Sc4La3BiO12 in #1 (+1% biaxial strain in the (001) plane) was studied in GGA-PBEsol, where its frequency of the lowest Γ-point optical mode (negative values denote imaginary frequencies) equals 46.05 cm-1, its average ε∞ equals 5.327 and its zero-frequency electronic refractive index (directional average) equals 2.308.
Within r2SCAN meta-GGA, ScPd4In in C2/m is found to have a partial DOS of Sc 3d states at EF per eV and Sc atom of 0.46, a partial DOS of Pd 4d states at EF per eV and Pd atom of 0.16, a partial DOS of In 5s states at EF per eV and In atom of 0.073 and a partial DOS of In 5p states at EF per eV and In atom of 0.42.
C7H8N2OS in P21/c was studied in r²SCAN + spin-orbit coupling, where its valence-band spin-splitting energy equals 0.00 meV, its coefficient α of the SOC-induced valence-band spin splitting equals 0.00 eV Å, its CB spin splitting equals 0.00 meV and its spin-splitting strength α in the conduction band equals 0.00 eV Å.
Within r²SCAN+rVV10 with HSE06 band edges, Se_Zn in ordered Hg0.5Zn0.5Se in #122 (in the growth that favours it most) (remark: further charges may be stable) is found to have a ΔHf (EF = E_VBM + Eg/2) of 1.53 eV.
Within r2SCAN meta-GGA, Ta2NbMn3 in #123 is found to have a nearest-neighbour Nb–Mn distance of 2.64 Å and a nearest-neighbour Ta–Mn distance of 2.64 Å.
V_Zn in ordered Mg0.125Zn0.875Se in #216 (site 4b at 0.5 0.5 0.5, in the growth that favours it most) was studied in r²SCAN with HSE06 band edges, where its ΔHf (EF = E_VBM + Eg/2) equals 1.20 eV.
Within DSH, AuAsCO in P21/m is found to have a computed electronic band gap of 2.46 eV.
CrRuP2 in #36 was studied in r2SCAN meta-GGA, where its mean atomic volume equals 13.5 A^3/atom.